DFT results

Calculations on the (010) facet of monoclinic In3AlN2As2 [Cm] (5.5 Å film) with r2SCAN yield a surface ionization potential (IP) of 5.10 eV. Calculations on mobile electrons in triclinic Sr5Mo2N7 [P-1] with r2SCAN with spin–orbit coupling yield a Seebeck coefficient S at T = 600 K and doping concentration 1e+18 cm⁻³ of -682 μV K⁻¹, a Seebeck coefficient S at T = 600 K and doping concentration 1e+19 cm⁻³ of -484 μV K⁻¹, a Seebeck coefficient S at T = 600 K and doping concentration 1e+20 cm⁻³ of -288 μV K⁻¹ and a Seebeck coefficient S at T = 600 K and doping concentration 1e+21 cm⁻³ of -110 μV K⁻¹. Calculations on NaMgScBr6 [P-31c] with r2SCAN+rVV10 yield a volume of 28.2 Å³ per atom. Calculations on AcFe9Si4 [R-3m] with r2SCAN (remark: the magnetic order is undecided) yield a highest magnetic moment on any atom of 2.73 Bohr magnetons, a magnetization of 0.00 T, a Fermi-level spin polarization magnitude of 0.00 % and a ferromagnetic stabilization energy relative to the lowest competing magnetic order of -2 meV per magnetic atom. Calculations on CdCl2-type cobalt chloride with r2SCAN+U+rVV10 yield a shear modulus of elasticity of 14.9 GPa, an elastic modulus of 37.9 GPa, a Poisson's ratio of 0.28, a density ρ of 3.44 g cm⁻³, a modulus of hydrostatic compression of 23.4 GPa and a Ranganathan–Ostoja-Starzewski anisotropy index of 3.4. Measurements on it find a density of 3.356 g/cm³ (hexagonal, 298 K) and a bulk modulus of 22.9 GPa. Calculations on monoclinic Ga2Te2S [Cc] (at 300 K) with r2SCAN+rVV10 yield a lattice thermal conductivity along the a axis of 3.8 W/m·K, a lattice thermal conductivity κl in the b direction of 3.5 W/m·K and a lattice part of the thermal conductivity along c of 5.2 W/m·K. With PET-OMat-S+D3(BJ) (machine-learned potential), we obtain for monoclinic BClBrI [P21/m] a lowest zone-center optical phonon frequency (negative if imaginary) of 23.45 cm⁻¹. Calculations on P63/mmc BaAgP(10-12) on F-43m GaSb(110) with r2SCAN+rVV10 yield a work of separation (WoS) of 1.08 J/m^2, a minimum interfacial distance of 2.36 Å and an interface dipole of -1.36 eV. Calculations on tetragonal Pt5PbSi [P4/mmm] with PBEsol yield a density ρ of 17.74 g cm⁻³, an E_hull (compound itself excluded from the hull) of 7 meV/atom and an electronic density of states at the Fermi level N(EF) of 0.17 per eV per atom. Calculations on Zn2Al3CrO8 [R-3m] with r2SCAN+U yield an electron DOS mass mde of 1.5 m_0, a conduction-band effective DOS at 300 K of 4.7e+19 per cm³, an energy separation to the next conduction band of the same spin of 0.06 eV, an effective hole mass of 8.8 m_0, a valence-band density-of-states effective mass of 9.7 m_0 and an effective density of states for holes at T = 300 K of 7.6e+20 per cm³. Calculations on monoclinic Ac4IrCSeI [Pm] with r2SCAN yield a ΔEf of -1.17 eV/atom. With rVV10, we obtain for Bi at the Se position (BiSe) in tetragonal MnSe (manganese selenide) [P4/nmm] (1 in 16) (remark: doubtful: it relaxed to a cell whose proportions differ from the given one's by over 8%) a density of states N(E) averaged over approximately EF ± 0.4 eV of 0.267 states/eV per atom, a total magnetic moment per cell of 0.004 Bohr magnetons and a largest on-site spin moment of 3.618 Bohr magnetons.